Computed values

Sr2Mg2Zn3AgSi4 in Cm was studied in DFT (PBEsol), where its formation energy equals -0.27 eV/atom.

Within hybrid DFT (HSE06), the lead cadmium telluride PbCd4Te5 in Imm2 is found to have a formation energy of -0.50 eV/atom.

Ge3(PO4)F3 in P1 was studied in DFT (r2SCAN), where its distance to the next valence band equals 0.34 eV.

Within DFT (PBEsol), Ni2CuIn4 intermetallic in R-3m is found to have a bulk modulus of 90 GPa.

the Cu host with Sr solute at T = 900 K was studied in DFT (r2SCAN), where its free energy of segregation to grain boundaries equals -1.94 eV, its segregation energy at the deepest site equals -2.33 eV and its volume added per dissolved atom equals 20.6 Å³.

Li4FeWTe2O12 in P1 was studied in r2SCAN+U, where its mean electron effective mass equals 1.60 m_e.

Mg2InAl intermetallic in I4/mmm was studied in DFT (r2SCAN), where its mean Bader charge (Mg) equals 1.46 e, its mean Bader charge (In) equals -1.68 e and its mean Bader charge (Al) equals -1.25 e.

Within DFT (r2SCAN), Ti6Nb2Mo intermetallic in P-3m1 is found to have an absorption of a small sphere in water (400 to 700 nm) of 14 μm²/μm³ and an absorption of a small sphere in water (700 to 1350 nm) of 5.2 μm²/μm³.

The (010) surface of BaAg8 in Cmcm was studied in DFT (r2SCAN), where its work function equals 3.43 eV.

Within DFT (r2SCAN), the lithium samarium germanide Li8Sm7Ge10 in Cmmm is found to have a permittivity at 633 nm (ε1) of 8.7 and a permittivity at 633 nm (ε2) of 17.

Within hybrid DFT (HSE06), the indium niobium oxide InNbO4 in P2/c is found to have a net magnetic moment of 0.00 μB/atom.

B2Al2P3As in P3m1 was studied in DFT (LDA), where its formation energy equals -0.18 eV/atom.

NaBi3O4I2 in Amm2 was studied in r2SCAN shifted to the HSE06 gap with spin–orbit coupling, where its refractive index at 589 nm (along a) equals 2.79, its refractive index at 589 nm (along b) equals 2.81 and its refractive index at 589 nm (along c) equals 2.51.

the yttrium carbide Y4C7 in P21/c was studied in hybrid DFT (HSE06), where its calculated band gap equals 0.31 eV.

BaPdAl9 intermetallic in P63/mmc was studied in DFT (r2SCAN), where its plasma frequency equals 4.10 eV, its rms Fermi velocity equals 6.84 ×10⁵ m/s, its resistivity times mean free path equals 20.8 ×10⁻¹⁶ Ω m², its lowest plasma frequency equals 3.69 eV, its highest plasma frequency equals 4.29 eV and its resistivity times mean free path along best axis equals 19.2 ×10⁻¹⁶ Ω m².

SrAu2GaSn intermetallic in I-4m2 was studied in DFT (r2SCAN), where its reflectance (450 nm) equals 47 %, its reflectance (550 nm) equals 68 %, its reflectance (633 nm) equals 73 % and its reflectance (650 nm) equals 73 %.